{"compound": "P-31c Ti3O(0001) on F-43m BN(111)B", "method": "r2SCAN+rVV10", "remark": "this method failed a lab check: work of separation", "ideal work of separation [J/m2]": 4.56}
{"compound": "NbWO5", "space_group": "C2/c", "method": "hybrid DFT (HSE06)", "magnitude of the largest W magnetic moment within atomic spheres [Bohr magnetons]": 0.40}
{"compound": "Zn2SnSe4", "space_group": "I-4, No. 82", "system": "Se_{i}", "method": "r2SCAN+rVV10 with HSE06 band edges", "E(2+/+) - E_VBM [eV]": 0.52, "E_CBM - E(2+/+) [eV]": 1.25, "E(+/0) - E_VBM [eV]": 0.53, "E_CBM - E(+/0) [eV]": 1.24}
{"compound": "Sc2O3", "space_group": "R-3c", "system": "electrons", "method": "HSE06 + spin-orbit coupling", "Seebeck coefficient at 600 K and a carrier concentration of 1e+18 cm⁻³ [μV K⁻¹]": -830, "Seebeck coefficient at 600 K and a carrier concentration of 1e+19 cm⁻³ [μV K⁻¹]": -632, "Seebeck coefficient at 600 K and a carrier concentration of 1e+20 cm⁻³ [μV K⁻¹]": -434, "Seebeck coefficient at 600 K and a carrier concentration of 1e+21 cm⁻³ [μV K⁻¹]": -239}
{"compound": "ZrTa4Mn5", "space_group": "P4/mmm", "method": "DFT (r2SCAN)", "intensity reflection coefficient at 450 nm [%]": 60, "intensity reflection coefficient at 550 nm [%]": 58, "intensity reflection coefficient at 633 nm [%]": 58, "intensity reflection coefficient at 650 nm [%]": 58}
{"compound": "Pd5Ag4Au", "space_group": "P4/mmm, No. 123", "method": "DFT (r2SCAN)", "elastic tensor component C11 [GPa]": 216, "elastic tensor component C12 [GPa]": 89.6, "elastic tensor component C13 [GPa]": 131, "elastic tensor component C33 [GPa]": 179, "elastic tensor component C44 [GPa]": 66.4, "elastic tensor component C66 [GPa]": 25.1}
{"compound": "Sr2IrPtGa4", "space_group": "Amm2, No. 38", "method": "DFT (r2SCAN)", "bulk modulus B [GPa]": 65}
{"compound": "MnGeN2", "space_group": "Pna21, No. 33", "method": "r2SCAN and HSE06", "frequency of the strongest IR mode [cm-1]": 588, "IR intensity of the most intense mode [km/mol]": 687, "IR intensity summed over all modes [km/mol]": 3519, "max. polar LO freq. [cm-1]": 801}